Computed values

When dilute Sr substituting for Zr (Sr_Zr) in AlB2-type ZrB₂ [No. 191] is calculated with r²SCAN, the solution energy referenced to the solute chemical potential at saturation is 2.94 eV and the change in volume on solute incorporation is 8.8 Å³ per solute atom.
When Cu as a dilute alloying solute in BiNi [No. 63] is calculated with r²SCAN (remark: it replaces Ni), the solution energy referenced to the solute chemical potential at saturation is 0.10 eV and the change in volume on solute incorporation is 4.1 Å³ per solute atom.
We ran r²SCAN on a dilute Si solute in Sc8C4N [R-3m] (remark: it replaces N) and found that its solution energy referenced to the solute chemical potential at saturation is 1.53 eV and its change in volume on solute incorporation is 22.8 Å³ per solute atom.
We ran r²SCAN+rVV10 on Fe as a dilute alloying solute in WTe₂ [No. 31] (remark: it replaces W) and found that its solution energy referenced to the solute chemical potential at saturation is 0.61 eV, its change in volume on solute incorporation is -0.2 Å³ per solute atom and its solute magnetic moment is 2.2 μB.
When a dilute Ni solute in YSi2 [P6/mmm] is calculated with r²SCAN (remark: it replaces Si), the solution energy referenced to the solute chemical potential at saturation is -0.72 eV and the change in volume on solute incorporation is -7.8 Å³ per solute atom.